First-principles data

formula	space group	functional	result
MnNi2Pt9	P4/mmm	r2SCAN with spin–orbit coupling	magnetocrystalline anisotropy coefficient -0.84 MJ/m³; MCA energy -0.30 meV per magnetic atom; spin-only magnetisation 0.52 T
V4WMn3	P4/mmm	r2SCAN with spin–orbit coupling	magnetocrystalline anisotropy coefficient -1.45 MJ/m³; MCA energy -0.14 meV per magnetic atom
CsAgMnCl4	P21/m	r2SCAN with spin–orbit coupling	magnetocrystalline anisotropy coefficient 0.0077 MJ/m³; MCA energy 0.0094 meV per magnetic atom
CoNi2	C2/m	r2SCAN with spin–orbit coupling	magnetocrystalline anisotropy coefficient 0.45 MJ/m³; MCA energy 0.030 meV per magnetic atom; anisotropy field 0.95 T; hardness parameter κ 0.63; theoretical (BH)_max 280 kJ/m³; spin-only magnetisation 1.19 T
TlMgVCl6	C2/c	r2SCAN with spin–orbit coupling	magnetocrystalline anisotropy coefficient 0.0033 MJ/m³; MCA energy 0.0049 meV per magnetic atom; spin-only magnetisation 0.10 T
SrMnSbF	P4/nmm	r2SCAN with spin–orbit coupling	magnetocrystalline anisotropy coefficient 0.65 MJ/m³; MCA energy 0.36 meV per magnetic atom
Co2Ni3Pt2	C2/m	r2SCAN with spin–orbit coupling	magnetocrystalline anisotropy coefficient 5.55 MJ/m³; MCA energy 0.59 meV per magnetic atom; anisotropy field 15 T; hardness parameter κ 2.76; theoretical (BH)_max 182 kJ/m³; spin-only magnetisation 0.96 T
wilkmanite (trinickel tetraselenide)	C2/m	r2SCAN with spin–orbit coupling	magnetocrystalline anisotropy coefficient 0.80 MJ/m³; MCA energy 0.20 meV per magnetic atom
Sr2MnPt7P3	I-4m2	r2SCAN with spin–orbit coupling	magnetocrystalline anisotropy coefficient -1.64 MJ/m³; MCA energy -2.3 meV per magnetic atom; spin-only magnetisation 0.24 T
HfFeZn2	Cmcm	r2SCAN with spin–orbit coupling	magnetocrystalline anisotropy coefficient 2.10 MJ/m³; MCA energy 0.81 meV per magnetic atom; anisotropy field 14 T; hardness parameter κ 4.38; theoretical (BH)_max 27 kJ/m³; spin-only magnetisation 0.37 T
SrCaMnNbO6	I-4m2	r2SCAN with spin–orbit coupling	magnetocrystalline anisotropy coefficient 1.19 MJ/m³; MCA energy 0.92 meV per magnetic atom
Ca2CrF6	P42/mnm	r2SCAN with spin–orbit coupling	magnetocrystalline anisotropy coefficient 0.12 MJ/m³; MCA energy 0.098 meV per magnetic atom; anisotropy field 0.85 T; hardness parameter κ 1.09; theoretical (BH)_max 25 kJ/m³; spin-only magnetisation 0.35 T